{"compound": "ErHg2", "space_group": "P6/mmm", "method": "r²SCAN", "bulk modulus B0 [GPa]": 77}
{"compound": "scheelite-type SmAsO4", "method": "r²SCAN", "density-of-states mass of conduction electrons [m0]": 0.53, "conduction band effective density of states Nc at room temperature [per cm³]": 9.7e+18, "CB1–CB2 separation [eV]": 1.13, "mh* [m0]": 4.3, "hole density-of-states effective mass [m0]": 8.3, "300 K effective density of valence-band states NV [per cm³]": 6e+20}
{"compound": "SrHfGeO5", "space_group": "C2/c, No. 15", "method": "r²SCAN", "density-of-states mass of conduction electrons [m0]": 0.45, "conduction band effective density of states Nc at room temperature [per cm³]": 7.7e+18, "CB1–CB2 separation [eV]": 1.10, "mh* [m0]": 1.1, "hole density-of-states effective mass [m0]": 4.6, "300 K effective density of valence-band states NV [per cm³]": 2.5e+20}
{"compound": "Ga2TeSe4", "space_group": "I4/m", "system": "Ga vacancy", "method": "r2SCAN+rVV10 with HSE06 band edges", "remark": "further charges may be stable", "unpaired electron count at charge +1": 0.00, "unpaired electron count at charge 0": 1, "unpaired electron count at charge -1": 2, "unpaired electron count at charge -2": 1, "unpaired electron count at charge -3": 0.00}
{"compound": "SrCaAuN(110) surface", "space_group": "Cmcm, No. 63", "system": "film 10.8 angstroms in thickness", "method": "LDA", "CBM depth below vacuum [eV]": 2.65}
{"compound": "Zr4MoC5", "space_group": "R-3m, No. 166", "method": "r2SCAN+DMFT at 600 K with a fixed double counting", "relative DMFT spectral weight of the magnetic ions at the poorer gap edge (taken as 0 for no gap or a gap set by a wide band) [%]": 0.00}
{"compound": "Ac2MgGeO6", "space_group": "P4/mmm, No. 123", "method": "r2SCAN+SOC", "spin splitting of the valence band [meV]": 0.00, "k-linear spin-splitting coefficient of the valence band [eV Å]": 0.00, "CB spin splitting [meV]": 0.00, "linear spin-splitting coefficient of the conduction band [eV Å]": 0.00}
{"compound": "NbWRu2Co2", "space_group": "Imm2, No. 44", "method": "TM", "magnetic moment per atom [μB/atom]": 0.50}
{"compound": "LaCo2Si", "space_group": "P63/mmc, No. 194", "method": "r²SCAN", "PDOS(EF) of lanthanum 5d orbitals per eV per atom of La": 0.92, "PDOS(EF) of lanthanum 4f orbitals per eV per atom of La": 0.090, "PDOS(EF) of cobalt 3d orbitals per eV per atom of Co": 0.86, "PDOS(EF) of silicon 3p orbitals per eV per atom of Si": 0.20}
{"compound": "RhCoRu2Ni2", "space_group": "Cm, No. 8", "system": "under 8 GPa", "method": "r²SCAN", "remark": "doubtful", "average volume per atom [Å³ per atom]": 11.9}
{"compound": "SnGe6", "space_group": "P-1, No. 2", "system": "Si(Sn) defect, 1 of 4 replaced", "method": "PBEsol", "lattice constant a [Å]": 4.078, "b-axis length [Å]": 9.097, "c-axis length [Å]": 9.976, "mean dopant-site bond length (CN = 4) [Å]": 2.459, "volumetric strain based on volume per atom [%]": -2.104}
{"compound": "CaHfPd6", "space_group": "P4/mmm, No. 123", "method": "r²SCAN", "reflectivity at 450 nm [%]": 58, "reflectivity at 550 nm [%]": 58, "reflectivity at 633 nm [%]": 52, "reflectivity at 650 nm [%]": 51}
{"compound": "Pb2CdUO8", "space_group": "Pmmm, No. 47", "method": "r²SCAN", "mass density [g/cm^3]": 8.57, "decomposition energy ΔEd (compound minus competing phases) [meV per atom]": 52, "cohesive energy of the solid [eV/atom]": 4.67}
{"compound": "LaZn2Si2", "space_group": "I4/mmm, No. 139", "method": "r²SCAN", "CIELAB lightness L*": 78, "colour parameter a*": 5, "yellowness (b*)": 3, "CIELAB chroma C*": 6}
{"compound": "platinum(001)–B-type pentoxide-structured tantalum pentoxide (111) interface", "method": "r2SCAN+rVV10 with HSE06 band edges", "n-type Schottky barrier [eV]": 1.73, "experiment": "Pt on Ta2O5: Schottky barrier for electrons 0.7 eV (film, in Pt/Ta2O5/HfO2-x/Ti memristor stack)"}
{"compound": "Mg6ZnMnO8", "space_group": "P4/mmm, No. 123", "method": "r2SCAN+U", "bulk modulus B0 [GPa]": 167}